Computed values

When B2 ScZn [Pm-3m, no. 221] is calculated with r²SCAN, the mean on site force constant (Sc) is 99 N/m and the mean on site force constant (Zn) is 65 N/m.
When La3Ni4Ge4 [Immm, no. 71] is calculated with r²SCAN, the mean on site force constant (La) is 88 N/m, the mean on site force constant (Ni) is 82 N/m and the mean on site force constant (Ge) is 125 N/m.